Simulation summary

Rh₅Cd (P4/mmm, no. 123); SOGGA; unit-cell volume (6 atoms): 84.94 Å³; volume per atom: 14.16 Å³
LaPt₂ (P6₃/mmc, no. 194); r²SCAN; unit-cell volume (12 atoms): 241.6 Å³
Zr₂PtRu₃Si₄ (P4̄m2, no. 115); PET-OMat-S (machine-learned potential); unit-cell volume (10 atoms): 159.2 Å³; volume per atom: 15.92 Å³
Tl₂HgCl₄ (Pbam, no. 55); r²SCAN+rVV10; unit-cell volume: 402.5 Å³; number of formula units Z: 2
Zr₄Ti₃ (P6₃/m, no. 176); r²SCAN; unit-cell volume (14 atoms): 291.8 Å³
MgTi2P2O10 (P21/c); PET-OMat-S+D3(BJ) (machine-learned potential); unit-cell volume (Z = 2): 349.6 Å³
C15 ZrCr₂ (Fd3̄m, no. 227); SevenNet-l3i5 (machine-learned potential); unit-cell volume (Z = 8): 364.8 Å³; volume per atom: 15.20 Å³
Ni (Im-3m); DFT-LDA; unit-cell volume: 20.17 Å³; number of atoms in the cell: 2
SrRuPb2O6 (R-3); r²SCAN; unit-cell volume (hexagonal axes): 443.6 Å³; number of formula units Z: 3; volume per atom: 14.79 Å³
Pt3NiAl4 (R3); EAM (force field); unit-cell volume (hexagonal axes, 24 atoms): 355.7 Å³; volume per atom: 14.82 Å³
Ta₅W₄Co (P4/mmm, no. 123); N12; unit-cell volume (Z = 1): 160.6 Å³
Sr2SnRuO6 (I4/m); GGA-PBEsol; unit-cell volume: 252.2 Å³; number of formula units Z: 2; volume per atom: 12.61 Å³
Pb6IrO12 (R-3); r²SCAN; unit-cell volume (hexagonal axes): 802.0 Å³; number of formula units Z: 3
PdCo (R-3m); GGA-PBEsol (remark: not the ground state); unit-cell volume (hexagonal axes): 76.45 Å³; number of formula units Z: 3
Hg₄Zn₃BeSe₈ (C2, no. 5); r²SCAN+rVV10; unit-cell volume: 785.6 Å³; number of atoms in the cell: 32
CsGdCdTe3 (Cmcm); r²SCAN+rVV10; unit-cell volume (24 atoms): 895.2 Å³
In₄AsPSb₂ (I4̄, no. 82); GGA-PBEsol; unit-cell volume: 486.8 Å³; number of formula units Z: 2; volume per atom: 30.43 Å³
Na₂AgScCl₆ (R3, no. 146); r²SCAN+rVV10; unit-cell volume (hexagonal axes): 708.9 Å³; number of formula units Z: 3
SnPb₂SiO₈ (Immm, no. 71); GGA-PBEsol; unit-cell volume: 287.6 Å³; number of atoms in the cell: 24; volume per atom: 11.98 Å³
MnCo (R3̄m, no. 166); r²SCAN; unit-cell volume (hexagonal axes): 151.9 Å³; number of formula units Z: 6
SrCa₃Sn₂ (Pn3̄m, no. 224); r²SCAN; unit-cell volume: 451.4 Å³; number of formula units Z: 2; volume per atom: 37.62 Å³
D019 MoCo₃ (P6₃/mmc, no. 194); SevenNet-0 (machine-learned potential); unit-cell volume: 92.58 Å³; number of atoms in the cell: 8
YAu₅ (P6/mmm, no. 191); MACE-MPA-0 (machine-learned potential); unit-cell volume: 125.2 Å³; number of formula units Z: 1; volume per atom: 20.86 Å³
In2Al2SeS3 (Cm); r²SCAN; unit-cell volume: 427.3 Å³; number of atoms in the cell: 16